Task: estimate the r2SCAN+rVV10 result for KNaIn2Cl8 [I-4].
Answer: electron density-of-states effective mass 0.54 m_0, effective density of states for electrons at T = 300 K 9.9e+18 cm⁻³, energy separation to the next conduction band 1.11 eV, hole effective mass 5.2 m_0, hole density-of-states effective mass 11 m_0 and valence-band effective DOS at 300 K 9.8e+20 cm⁻³

Q: What does r2SCAN give for IrGe [Pnma]?
A: The resistivity ρ at 300 K is 34.0 uOhm cm.

Task: estimate the r2SCAN result for MgPd5Al [P4/mmm].
Answer: unscreened plasma frequency 5.23 eV, root-mean-square Fermi velocity 6.36 ×10⁵ m/s, product of resistivity and mean free path 12.8 ×10⁻¹⁶ Ω m², plasma frequency along the direction where it is lowest 5.17 eV, maximum plasma frequency 5.25 eV and figure of merit ρλ along the optimal transport axis 12.7 ×10⁻¹⁶ Ω m²

Q: What does r2SCAN give for GdCrOSe2 [C2/m]?
A: The maximum integrated spin magnetization within an atomic sphere is 6.87 Bohr magnetons.

Task: estimate the r2SCAN result for BeCa2O3 [Imm2].
Answer: volumetric mass density 3.298 g/cm^3, average nearest-neighbor distance 1.924 Å, unit cell dimension a 3.545 Å, cell length b 11.76 Å, lattice parameter c 3.313 Å and mean distance between the calcium site and the 4 closest atoms 2.318 Å

Q: What does r2SCAN+DMFT at 600 K with J = 0.45 eV and a fixed double counting, paramagnetic give for Cr3GeC [Cmcm] (j: 0.45, double counting: fixed, bands: r2scan, kelvin: 600)?
A: The DMFT gap in the paramagnetic phase is 0.0 eV, the DFT+DMFT mass enhancement factor is 1.41 and the DMFT-calculated electronic heat capacity coefficient per f.u. is 20.6 mJ/(mol K²).

Task: estimate the HSE06 result for TiMoIr4Ag2 [P-4m2].
Answer: calculated energy band gap 0.00 eV

Q: What does DSH give for a Mo dopant on a Ti site in orthorhombic calcium titanate (12.5% Mo)?
A: The calculated width of the largest electronic gap close to E_F is 2.334 eV, the calculated gap between the highest occupied and lowest unoccupied levels is 1.904 eV and the net μ_spin per cell is 2 Bohr magnetons.
As measured, undoped CaTiO3 (perovskite, Pnma) has a band gap of 3.49 eV (commercial sample).

Task: estimate the r2SCAN result for amorphous Si65Y25La10 oxynitride with 36% N (remark: a learned potential made the glass).
Answer: energy of formation (E_form) -2.504 eV per atom

Task: estimate the LDA result for AgCu5 [P-62m].
Answer: mean density of states in a window of roughly ±0.2 eV centred on E_F 0.296 states/eV per atom

Task: estimate the MACE-MPA-0 (machine-learned potential) result for TaW2Ru2 [I4/mmm] (remark: without LO-TO splitting).
Answer: highest phonon wavenumber at q = 0 (without LO–TO splitting) 171 cm⁻¹

Q: What does HSE06+SOC give for mobile holes (h⁺) in La2HfO5 [Pnma]?
A: The thermoelectric power at 600 K and a carrier density of 1e+18 cm⁻³ is 794 μV K⁻¹, the thermoelectric power at 600 K and a carrier density of 1e+19 cm⁻³ is 596 μV K⁻¹, the thermoelectric power at 600 K and a carrier density of 1e+20 cm⁻³ is 398 μV K⁻¹ and the thermoelectric power at 600 K and a carrier density of 1e+21 cm⁻³ is 201 μV K⁻¹.

Q: What does r2SCAN give for LaNiAl [P21/c]?
A: The N(E_F) is 0.38 per eV per atom.

Task: estimate the r2SCAN+rVV10 result for NaAu2PSe4 [I222].
Answer: area-normalized exfoliation energy 22.3 meV/Å², exfoliation energy E_exf 126 meV atom⁻¹ and monolayer ionization potential 5.75 eV

Q: What does r2SCAN give for LaScPt2Zn [I-4m2]?
A: The real part of the dielectric constant at a wavelength of 633 nm is -2.4 and the optical dielectric constant (imaginary part, 633 nm) is 13.

Q: What does r2SCAN give for Ba2Al4Ge3Si [P-4m2]?
A: The Bader partial charge averaged over Ba sites is 1.22 e, the Bader partial charge averaged over Al sites is 1.21 e, the Bader partial charge averaged over Ge sites is -1.86 e and the Bader partial charge averaged over Si sites is -1.72 e.

Task: estimate the HSE06 result for the Ti–Zn complex (Ti_Al–Zn_Al) in 2H-aluminum nitride.
Answer: binding energy E_b (Ti_Al^+1 + Zn_Al^0 → (Ti_Al–Zn_Al)^+1, > 0 is attractive) 0.18 eV, binding energy E_b (Ti_Al^+1 + Zn_Al^-1 → (Ti_Al–Zn_Al)^0, > 0 is attractive) 0.68 eV and binding energy E_b (Ti_Al^0 + Zn_Al^-1 → (Ti_Al–Zn_Al)^-1, > 0 is attractive) 0.14 eV

Task: estimate the r2SCAN with HSE06 band edges result for O vacancy in Zr2WO4(PO4)2 [Pbcn] (site 8d at 0.03 0.17 0.42) (remark: further charges may be stable).
Answer: transition level ε(0/+2) measured from the VBM 3.12 eV and transition level ε(0/+2) measured down from the CBM 2.15 eV

Task: estimate the r2SCAN result for Zr3Rh7Si4 [C2/m].
Answer: unscreened Drude plasma energy 2.63 eV, lowest principal unscreened plasma frequency 2.25 eV, lowest plasmon frequency 21.46 eV, fraction of incident sunlight absorbed by an opaque specimen 43 %, luminous transmittance of a 10 nm thick film 19 % and bandwidth of hyperbolic dispersion 0.00 eV

Q: What does r2SCAN+SOC give for LaMgAuP2 [P3m1] (remark: The undoped crystal's own electrons and holes change the coefficient by 10 μV/K or more up to 10¹⁸ per cm³ at 600 K and up to 10¹⁹ at 900 K, and the second set's often at heavier doping and lower temperature too. Those values hang on the gap, and on giving electrons and holes the same relaxation time. r2SCAN usually makes a gap too narrow. HSE06 gives these bands a gap of 0.81 eV)?
A: The 600 K thermoelectric power (TEP) without doping is -14 μV K⁻¹.

Q: What does r2SCAN give for the 119Sn Mössbauer spectrum of La2Rh3Sn [R-3m]?
A: The δ_IS (Sn, rel. to CaSnO3 or SnO2) is 1.46 mm/s, the Sn Mössbauer ΔE_Q is 0.53 mm/s, the zz component of the Sn electric-field-gradient tensor in its principal axis system is -6.43 ×10²¹ V/m² and the η_Q(Sn) is 0.00.

Q: What does r2SCAN give for PtBe4Al [P63mc]?
A: The B_0 is 164 GPa.

Q: What does r2SCAN give for YPaGe2O8 [I-4m2]?
A: The B_0 is 177 GPa.

Task: estimate the r2SCAN+rVV10 result for F-43m YPtSb(110) on I-42d CuGaSe2(110).
Answer: interfacial work of separation 1.15 J m-2, closest atomic contact across the interface 2.40 Å and interface dipole (ID) -1.04 eV